Simulation summary

We ran DFT-r2SCAN on Tb3Cu4Sn4 in Immm and found that its reflectance dip wavelength is 610 nm and its R at the reflectance dip is 45 %. When AlMo₂TiC₂ in P6₃/mmc is calculated with DFT-r2SCAN, the reflectance dip wavelength is 520 nm and the R at the reflectance dip is 43 %. When In₃IrK in Pm3̄m is calculated with DFT-r2SCAN, the reflectance dip wavelength is 390 nm and the R at the reflectance dip is 40 %. We ran DFT-r2SCAN on AlRh₂Si in Cmcm and found that its reflectance dip wavelength is 600 nm and its R at the reflectance dip is 37 %. When Bi₄Ag₃PdBa₂ in P4̄m2 is calculated with r2SCAN+rVV10, the reflectance dip wavelength is 700 nm and the R at the reflectance dip is 39 %. When Zn₂CuRh in P4/mmm is calculated with DFT-r2SCAN, the reflectance dip wavelength is 660 nm and the R at the reflectance dip is 48 %. When Zn₃Au₂Sr₃ in Cmcm is calculated with DFT-r2SCAN, the reflectance dip wavelength is 420 nm and the R at the reflectance dip is 50 %. We ran DFT-r2SCAN on ZnNiY₄ in F4̄3m and found that its reflectance dip wavelength is 690 nm and its R at the reflectance dip is 53 %. We ran r2SCAN+rVV10 on Bi₃YLa₂ in I4/mmm and found that its reflectance dip wavelength is 690 nm and its R at the reflectance dip is 39 %. When Al₅Cu₃Ca₂ in Ibam is calculated with DFT-r2SCAN, the reflectance dip wavelength is 410 nm and the R at the reflectance dip is 46 %. We ran DFT-r2SCAN on AgIrSc₄ in F4̄3m and found that its reflectance dip wavelength is 420 nm and its R at the reflectance dip is 42 %. When Rh3Pb2Se2 in R-3m is calculated with DFT-r2SCAN, the reflectance dip wavelength is 560 nm and the R at the reflectance dip is 44 %.